We ran r²SCAN + SOC on hole-type charge carriers in TiSiO4 (F-43m) and found that its thermopower at 300 K for a doping level of 1e+18 cm⁻³ is 762 μV/K, its thermopower at 300 K for a doping level of 1e+19 cm⁻³ is 564 μV/K, its thermopower at 300 K for a doping level of 1e+20 cm⁻³ is 365 μV/K and its thermopower at 300 K for a doping level of 1e+21 cm⁻³ is 168 μV/K.
When conduction-band electrons in pyrite-type PbO2 is calculated with HSE06 + SOC (remark: Its coefficient falls faster with doping than any band allows, so the sums have failed), the thermopower at 300 K for a doping level of 1e+18 cm⁻³ is -2 μV/K, the thermopower at 300 K for a doping level of 1e+19 cm⁻³ is -16 μV/K and the thermopower at 300 K for a doping level of 1e+20 cm⁻³ is -21 μV/K.
We ran HSE06 + SOC on conduction-band electrons in LiNbO3-type ZnTiO3 (R3c) and found that its thermopower at 300 K for a doping level of 1e+18 cm⁻³ is -790 μV/K, its thermopower at 300 K for a doping level of 1e+19 cm⁻³ is -591 μV/K, its thermopower at 300 K for a doping level of 1e+20 cm⁻³ is -394 μV/K and its thermopower at 300 K for a doping level of 1e+21 cm⁻³ is -206 μV/K.
When conduction-band electrons in orthorhombic CaTa2O6 is calculated with HSE06 + SOC, the thermopower at 300 K for a doping level of 1e+18 cm⁻³ is -586 μV/K, the thermopower at 300 K for a doping level of 1e+19 cm⁻³ is -389 μV/K, the thermopower at 300 K for a doping level of 1e+20 cm⁻³ is -201 μV/K and the thermopower at 300 K for a doping level of 1e+21 cm⁻³ is -72 μV/K.
We ran r²SCAN + SOC on hole-type charge carriers in La3Si3Cl2 (C2/m) (remark: The undoped crystal's own electrons and holes change the coefficient by 10 μV/K or more up to 10²¹ per cm³ at 300 K, up to 10²¹ at 600 K and up to 10²¹ at 900 K, and the second set's often at heavier doping and lower temperature too. Those values, of which some even have their sign reversed, hang on the overlap, and on giving electrons and holes the same relaxation time. r2SCAN can close a real gap. HSE06 gives these bands no gap) and found that its thermopower at 300 K for a doping level of 1e+18 cm⁻³ is -6 μV/K, its thermopower at 300 K for a doping level of 1e+19 cm⁻³ is -6 μV/K, its thermopower at 300 K for a doping level of 1e+20 cm⁻³ is -6 μV/K and its thermopower at 300 K for a doping level of 1e+21 cm⁻³ is -15 μV/K.
We ran r²SCAN + SOC on conduction-band electrons in double perovskite Sr2CaWO6 (P2_1/c) and found that its thermopower at 300 K for a doping level of 1e+18 cm⁻³ is -559 μV/K, its thermopower at 300 K for a doping level of 1e+19 cm⁻³ is -365 μV/K, its thermopower at 300 K for a doping level of 1e+20 cm⁻³ is -198 μV/K and its thermopower at 300 K for a doping level of 1e+21 cm⁻³ is -92 μV/K.
We ran r²SCAN + SOC on conduction-band electrons in Li6Nb2O7 (P-1) (remark: The undoped crystal's own electrons and holes change the coefficient by 10 μV/K or more up to 10¹⁹ per cm³ at 600 K and up to 10²⁰ at 900 K, and the second set's often at heavier doping and lower temperature too. Those values, of which some even have their sign reversed, hang on the gap, and on giving electrons and holes the same relaxation time. r2SCAN usually makes a gap too narrow. HSE06 gives these bands a gap of 1.28 eV) and found that its thermopower at 300 K for a doping level of 1e+18 cm⁻³ is -499 μV/K, its thermopower at 300 K for a doping level of 1e+19 cm⁻³ is -304 μV/K, its thermopower at 300 K for a doping level of 1e+20 cm⁻³ is -130 μV/K and its thermopower at 300 K for a doping level of 1e+21 cm⁻³ is -46 μV/K.
We ran HSE06 + SOC on conduction-band electrons in Ba5Au2O8 (I4/mmm) and found that its thermopower at 300 K for a doping level of 1e+18 cm⁻³ is -422 μV/K, its thermopower at 300 K for a doping level of 1e+19 cm⁻³ is -231 μV/K, its thermopower at 300 K for a doping level of 1e+20 cm⁻³ is -81 μV/K and its thermopower at 300 K for a doping level of 1e+21 cm⁻³ is -17 μV/K.
We ran r²SCAN + SOC on hole-type charge carriers in KV3O8 (P2_1/m) (remark: The holes are so heavy that they may hop rather than move in bands, which the calculation assumes) and found that its thermopower at 300 K for a doping level of 1e+18 cm⁻³ is 741 μV/K, its thermopower at 300 K for a doping level of 1e+19 cm⁻³ is 543 μV/K, its thermopower at 300 K for a doping level of 1e+20 cm⁻³ is 346 μV/K and its thermopower at 300 K for a doping level of 1e+21 cm⁻³ is 158 μV/K.
When hole-type charge carriers in cubic AlF3 is calculated with HSE06 + SOC, the thermopower at 300 K for a doping level of 1e+18 cm⁻³ is 796 μV/K, the thermopower at 300 K for a doping level of 1e+19 cm⁻³ is 598 μV/K, the thermopower at 300 K for a doping level of 1e+20 cm⁻³ is 400 μV/K and the thermopower at 300 K for a doping level of 1e+21 cm⁻³ is 203 μV/K.
We ran HSE06 + SOC on conduction-band electrons in Ta3O6N (Cm) and found that its thermopower at 300 K for a doping level of 1e+18 cm⁻³ is -500 μV/K, its thermopower at 300 K for a doping level of 1e+19 cm⁻³ is -305 μV/K and its thermopower at 300 K for a doping level of 1e+20 cm⁻³ is -130 μV/K.
When conduction-band electrons in Sr4(CN2)N2 (Pnma) is calculated with r²SCAN + SOC, the thermopower at 300 K for a doping level of 1e+18 cm⁻³ is -395 μV/K, the thermopower at 300 K for a doping level of 1e+19 cm⁻³ is -206 μV/K and the thermopower at 300 K for a doping level of 1e+20 cm⁻³ is -67 μV/K.
When conduction-band electrons in Ca3Al2As4 (C2/c) is calculated with HSE06 + SOC, the thermopower at 300 K for a doping level of 1e+18 cm⁻³ is -522 μV/K, the thermopower at 300 K for a doping level of 1e+19 cm⁻³ is -325 μV/K, the thermopower at 300 K for a doping level of 1e+20 cm⁻³ is -140 μV/K and the thermopower at 300 K for a doping level of 1e+21 cm⁻³ is -67 μV/K.
We ran HSE06 + SOC on hole-type charge carriers in CaAl2As2O7 (R32) (remark: The holes are so heavy that they may hop rather than move in bands, which the calculation assumes) and found that its thermopower at 300 K for a doping level of 1e+18 cm⁻³ is 755 μV/K, its thermopower at 300 K for a doping level of 1e+19 cm⁻³ is 557 μV/K, its thermopower at 300 K for a doping level of 1e+20 cm⁻³ is 361 μV/K and its thermopower at 300 K for a doping level of 1e+21 cm⁻³ is 179 μV/K.
When conduction-band electrons in Cd2OS (I-42d) is calculated with HSE06 + SOC, the thermopower at 300 K for a doping level of 1e+18 cm⁻³ is -257 μV/K, the thermopower at 300 K for a doping level of 1e+19 cm⁻³ is -96 μV/K and the thermopower at 300 K for a doping level of 1e+20 cm⁻³ is -26 μV/K.
We ran r²SCAN + SOC on conduction-band electrons in LiDyO2 (Pnma) and found that its thermopower at 300 K for a doping level of 1e+18 cm⁻³ is -544 μV/K, its thermopower at 300 K for a doping level of 1e+19 cm⁻³ is -349 μV/K, its thermopower at 300 K for a doping level of 1e+20 cm⁻³ is -176 μV/K and its thermopower at 300 K for a doping level of 1e+21 cm⁻³ is -56 μV/K.